First-principles data

Within DFT (r2SCAN), BaAuSb (P63/mmc, no. 194) is found to have a cell volume V of 187.7 Å³ and a number of formula units Z of 2.